First-principles data

According to HSE06, PdCu2Ag (space group P4/mmm) has a unit cell volume (Z = 1) of 56.51 Å³.

At the MACE-MPA-0 (machine-learned potential) level, Sn3HgSe4 (space group R-3m) shows a unit cell volume (hexagonal axes) of 641.4 Å³, a number of atoms in the cell of 24 and a volume per atom of 26.72 Å³.